We ran r2SCAN+rVV10 on BaCeCuTe3 (#63) and found that its absolute value of the nuclear quadrupole coupling constant of copper is 5.36 MHz and its highest zero-field quadrupole resonance frequency of the Cu nuclei is 2.69 MHz.

When a vacancy on the Te sublattice (VTe) in InTe (indium monotelluride) (#166) (at the chemical potential limit most favorable to the defect) is calculated with r2SCAN+rVV10 with HSE06 band edges, the ΔEf(q = 0) with the Fermi energy at the VBM is 1.48 eV, the ΔEf(q = -1) with the Fermi energy at the VBM is 1.96 eV, the ΔEf(q = -2) with the Fermi energy at the VBM is 2.59 eV and the ΔEf(q = -3) with the Fermi energy at the VBM is 4.17 eV.

We ran r²SCAN on KRbLiVTe4 (#82) and found that its lowest zone-center optical phonon frequency (negative if imaginary) is 16.82 1/cm.

When PdTi4S8 (R-3m) is calculated with r²SCAN, the formation enthalpy is -1.33 eV atom⁻¹.

When FrSb (#19) is calculated with r2SCAN+rVV10, the volume is 48.4 A^3/atom.

We ran r2SCAN with HSE06 band edges on Sn-site Al (AlSn) in Ba2TiSnO6 (#225) (at the chemical potential limit most favorable to the defect) (remark: further charges may be stable) and found that its ΔEf(q = +1) with the Fermi energy at the VBM is 0.76 eV and its ΔEf(q = -1) with the Fermi energy at the VBM is 2.51 eV.

When BiTaF8 (#11) is calculated with r2SCAN+rVV10, the F_vib(50 K) is 49 meV/atom, the F_vib(100 K) is 45 meV/atom, the F_vib(200 K) is 29 meV/atom, the F_vib(298 K) is 4 meV/atom, the F_vib(600 K) is -112 meV/atom and the F_vib(1000 K) is -322 meV/atom.

We ran r²SCAN on MnFe2Sn3 (#65) and found that its shear modulus G is 52 GPa.

When the cubic yttrium dihydride (111)/trigonal magnesium chloride (0001) interface is calculated with r2SCAN+rVV10 with HSE06 band edges (remark: this method failed a lab check: a barrier's change between two metals on one substrate), the electron Schottky barrier is 0.275 eV and the hole Schottky barrier is 6.73 eV.

When LaNi2Pt (#166) is calculated with r²SCAN, the EFG asymmetry parameter η at the La site is 0.00, the electric field gradient Vzz at Ni is 4.90 ×10²¹ V/m² and the EFG asymmetry parameter η at the Ni site is 0.00.

When CoI2·2H2O (#2) is calculated with r2SCAN+U+rVV10, the distance between the nearest oxygen and hydrogen atoms is 0.97 angstrom, the distance between the nearest cobalt and oxygen atoms is 2.04 angstrom and the distance between the nearest hydrogen and iodine atoms is 2.58 angstrom.

When ScVO4 (Cmcm) is calculated with r²SCAN, the low-frequency dielectric constant is 13.4.

We ran r²SCAN on Pd3B (P6322) and found that its real permittivity ε′ at 633 nm is -7.0 and its Im(ε) at 633 nm is 17.

When Rb2InBiBr6 (#146) is calculated with evGW0@r2SCAN, the calculated bandgap energy is 3.25 eV.

When a randomly substituted solid solution of Ba0.762Sr0.238TiO3 (#221) is calculated with r²SCAN (remark: The cell didn't keep the structure that is given, since the atoms of one kind of site moved 0.12 Å together, so its values are those of a distorted form), the heat of mixing is -2.8 meV/atom, the regular-solution coefficient of the mixing energy is -0.077 eV per shared site, the ρ_calc is 5.76 g/cm3 and the unit-cell volume increase over the Vegard value is 1.7 %.

We ran r²SCAN on Pt9SnSb2 (#10) and found that its mean atoms-in-molecules (AIM) charge on Pt is -0.36 e, its mean atoms-in-molecules (AIM) charge on Sn is 1.27 e and its mean atoms-in-molecules (AIM) charge on Sb is 1.00 e.